{"compound": "a-SiO2/largely crystalline HfO2 with a layer of (P,U)Ox, P:U = 50:50", "method": "r2SCAN with HSE06's opening", "remark": "a learned potential made the glass", "calculated slab gap [eV]": 2.727}